formula & space group & theory & result \\
\hline
Li₁₂La₃As₇ & P1 & DFT (r2SCAN) & cell volume (Z = 2) 821.9 Å³ \\
Ta₂W₂Ru & C2/m & DFT-PBEsol & cell volume 159.3 Å³; number of formula units Z 2 \\
CdPb₂As₂ & R-3m & rev-vdW-DF2 & cell volume (hexagonal axes) 403.8 Å³; number of atoms in the cell 15 \\
cadmium chloride & R-3m & MACE-MPA-0+D3(BJ) (machine-learned potential) & cell volume (hexagonal axes, 9 atoms) 222.7 Å³ \\